Simulation summary

* ZrAgAuZn (F-43m): r2SCAN energy above hull 83 meV/atom, cohesive energy 3.68 eV/atom, states at Fermi level 0.39 per eV per atom, unenhanced Sommerfeld coefficient 3.64 mJ/(mol K²), density 10.93 g/cm³, formation energy with spin-orbit coupling -0.336 eV/atom
* TiMoSe2Te2 (P3m1): PBEsol+DMFT electronic heat capacity coefficient γ 4.464 mJ/(mol K²)
* ZrMnCoGe (F-43m), +3% biaxial strain in the (001) plane: PBEsol+DMFT electronic heat capacity coefficient γ 4.132 mJ/(mol K²)
* FeCr2S4 (C2/m), -0.8% biaxial strain in the (001) plane: PBEsol+DMFT electronic heat capacity coefficient γ 18.494 mJ/(mol K²)
* Nb3Be2Si2 (Immm): r2SCAN, harmonic ratio of the lowest phonon gap's upper edge to its lower (1 if there is no gap) by r2SCAN 1.35, zero-point energy by r2SCAN 65.4 meV per atom, vibrational entropy at 298 K by r2SCAN 130.9 J/(mol K)
* PtInTeO6 (P42nm): r2SCAN energy above hull 115 meV/atom, cohesive energy 4.11 eV/atom, states at Fermi level 0.17 per eV per atom, unenhanced Sommerfeld coefficient 3.51 mJ/(mol K²), density 8.05 g/cm³, formation energy with spin-orbit coupling -1.067 eV/atom
* Ni2Rh5Pt2 (C2/m): r2SCAN energy above hull 41 meV/atom, cohesive energy 5.34 eV/atom, states at Fermi level 1.06 per eV per atom, unenhanced Sommerfeld coefficient 22.50 mJ/(mol K²), density 13.88 g/cm³, formation energy with spin-orbit coupling -0.018 eV/atom
* ZrTiSi (P4/nmm): PBEsol+DMFT electronic heat capacity coefficient γ 7.860 mJ/(mol K²)
* Y3NiZn3 (Imm2): r2SCAN energy above hull 36 meV/atom, cohesive energy 3.44 eV/atom, states at Fermi level 0.78 per eV per atom, unenhanced Sommerfeld coefficient 12.88 mJ/(mol K²), density 5.80 g/cm³
* V2NiPt6 (Fmmm): r2SCAN energy above hull 5 meV/atom, cohesive energy 5.81 eV/atom, states at Fermi level 0.67 per eV per atom, unenhanced Sommerfeld coefficient 14.13 mJ/(mol K²), density 17.18 g/cm³, formation energy with spin-orbit coupling -0.457 eV/atom
* In2CrTeO8 (Cmmm): r2SCAN isochoric heat capacity (50 K) 28 J/(mol K), isochoric heat capacity (100 K) 85 J/(mol K), isochoric heat capacity (200 K) 172 J/(mol K), isochoric heat capacity (298 K) 222 J/(mol K), isochoric heat capacity (600 K) 275 J/(mol K), isochoric heat capacity (1000 K) 290 J/(mol K)
* Ti3W(001) surface (Cmcm), 4.4 Å film: PBEsol+DMFT electronic heat capacity coefficient γ 20.600 mJ/(mol K²)
* BiIn4SnS8 (R3m): r2SCAN+rVV10 energy above hull 109 meV/atom, cohesive energy 3.52 eV/atom, states at Fermi level 0.17 per eV per atom, unenhanced Sommerfeld coefficient 5.5 mJ/(mol K²), density 4.86 g/cm³, formation energy with spin-orbit coupling -0.546 eV/atom
* Sc2W3Si4 (Pnma): r2SCAN energy above hull 0.0 meV/atom, cohesive energy 6.23 eV/atom, states at Fermi level 0.30 per eV per atom, unenhanced Sommerfeld coefficient 6.30 mJ/(mol K²), density 8.98 g/cm³, formation energy with spin-orbit coupling -0.583 eV/atom
* Hf2Nb2CN3 (Pmmm): r2SCAN lowest optical phonon at the zone centre (negative if imaginary) 103.5 cm⁻¹, mean linear thermal expansion coefficient at 300 K 5.909 10⁻⁶/K, mean Grüneisen parameter at 300 K 1.773, heat capacity at constant pressure at 300 K 159.76 J/(mol K), entropy at 298.15 K 172.56 J/(mol K)
* YZr3N4 (Pm-3m): PBEsol lowest optical phonon at the zone centre (negative if imaginary) 192.4 cm⁻¹, mean linear thermal expansion coefficient at 300 K 6.672 10⁻⁶/K, mean Grüneisen parameter at 300 K 1.804, heat capacity at constant pressure at 300 K 162.24 J/(mol K), entropy at 298.15 K 151.68 J/(mol K)